Calculated properties

Calculations on MgZnSnO4 in Imma with r2SCAN+rVV10 yield a magnetic moment of 0.00 μB per formula unit.